DFT results

MgZnSe2 [P-4m2], Al on Zn's site by r²SCAN+rVV10 with HSE06 band edges (remark: further charges may be stable) -> donor level (+/0) above E_v 2.90 eV, donor level (+/0) below E_c 0.04 eV